Computed values

Nb2SnSb3 (Fmm2) by GGA-PBE → volume of the conventional unit cell 536.9 Å³, number of formula units Z 4, volume per atom 22.37 Å³